DFT results

cubic BiCs2I6Li in Fm-3m by GGA-PBEsol => unit cell volume (Z = 4) 1681 Å³, volume per atom 42.02 Å³
K2AuPSe4 in P21/m by r2SCAN+rVV10 => unit cell volume (Z = 2) 455.4 Å³, volume per atom 28.46 Å³
Ti2Ag in I4/mmm by PET-MAD-S 1.6 (machine-learned potential) => conventional cell volume (Z = 2) 102.7 Å³
trigonal O6Os2Sr in P-31m by r²SCAN => unit cell volume (9 atoms) 125.0 Å³